First-principles data

## tetragonal Pt5GaP [P4/mmm]
r²SCAN+rVV10 results
theoretical density: 17.12 g cm⁻³
energy above the convex hull of competing phases: -13 meV atom⁻¹
E_coh: 5.81 eV per atom
D(E_F): 0.14 per eV per atom

## trigonal Hf2ZrCN2 [P-3m1]
GGA-PBEsol results
remark: without LO-TO splitting
highest-frequency Γ mode without LO–TO splitting: 623 1/cm